First-principles data

We ran r2SCAN+rVV10 on Cd7ZnTe8 (F-43m, cubic) and found that its cell volume V is 2159 Å³ and its number of atoms in the cell is 64.

When La6HgInC2 (P4/mmm) is calculated with AM05, the cell volume (10 atoms) is 274.7 Å³.

We ran DFT-PBEsol on Mg8Cu2AlZn (P422) and found that its conventional cell volume (Z = 1) is 225.5 Å³.

When Sc3BiSe4Cl4 (Cm, monoclinic) is calculated with HSE06+D3(BJ), the conventional cell volume (24 atoms) is 602.7 Å³.

When BiAlO3 (I4/mcm) is calculated with DFT-PBE, the unit cell volume (Z = 4) is 220.3 Å³ and the volume per atom is 11.02 Å³.

We ran DFT-r2SCAN on Li4Ba3As4 (Immm, orthorhombic) and found that its unit cell volume (22 atoms) is 535.7 Å³.

We ran DFT-r2SCAN on Re7B3 (P63mc) and found that its unit cell volume is 238.0 Å³, its number of atoms in the cell is 20 and its volume per atom is 11.90 Å³.

We ran DFT-r2SCAN on TaCoRh (P63/mmc) and found that its unit cell volume is 82.56 Å³, its number of atoms in the cell is 6 and its volume per atom is 13.76 Å³.

When SrGe2Br5Cl (Cm, monoclinic) is calculated with rVV10, the unit cell volume (18 atoms) is 569.2 Å³ and the volume per atom is 31.62 Å³.

We ran r2SCAN+rVV10 on 1T-SiTe2 and found that its unit-cell volume is 83.73 Å³ and its number of formula units Z is 1.

We ran DFT-r2SCAN on CoZrNb2S6 (P6_322, hexagonal) and found that its cell volume V (20 atoms) is 364.8 Å³ and its volume per atom is 18.24 Å³.

We ran DFT-r2SCAN on NaAlSi (P4/nmm, tetragonal) and found that its unit cell volume (Z = 2) is 123.7 Å³ and its volume per atom is 20.61 Å³.

We ran DFT-r2SCAN on ZrZn3 (Pm-3m, cubic) and found that its unit cell volume is 65.71 Å³, its number of atoms in the cell is 4 and its volume per atom is 16.43 Å³.

When YSc3In2N6 (C2/m, monoclinic) is calculated with MACE-MPA-0 (machine-learned potential), the unit-cell volume (24 atoms) is 301.2 Å³.

We ran DFT-r2SCAN on Nb2Si (P-3m1) and found that its unit-cell volume (Z = 1) is 53.15 Å³ and its volume per atom is 17.72 Å³.

When SnPb5Te6 (P-31m) is calculated with LAK, the volume of the conventional unit cell (Z = 1) is 452.0 Å³.

When Li3ZnInGe2 (R3m, rhombohedral) is calculated with r2SCAN+rVV10, the unit-cell volume (hexagonal axes, Z = 3) is 354.7 Å³.

When CuInO2 (I-42d, tetragonal) is calculated with DFT-r2SCAN, the volume of the unit cell (Z = 4) is 221.3 Å³.

When GaPTe2Se2 (P1, triclinic) is calculated with DFT-PBEsol, the unit cell volume is 169.2 Å³ and the number of atoms in the cell is 6.

When LaMn2B2 (I4/mmm) is calculated with DFT-r2SCAN, the cell volume (Z = 2) is 145.5 Å³ and the volume per atom is 14.55 Å³.

We ran DFT-r2SCAN on LaZnH (P4/mmm, tetragonal) and found that its unit-cell volume (3 atoms) is 53.19 Å³.

When Ba3ZrPbSnO9 (Amm2, orthorhombic) is calculated with SevenNet-l3i5 (machine-learned potential), the volume of the conventional unit cell (30 atoms) is 465.5 Å³.

When strontiofluorite (SrF2) is calculated with DFT-PBE, the conventional cell volume is 201.0 Å³ and the number of formula units Z is 4.

We ran DFT-PBEsol on Na3YCl6 (R-3, rhombohedral) and found that its unit-cell volume (hexagonal axes, 30 atoms) is 792.3 Å³.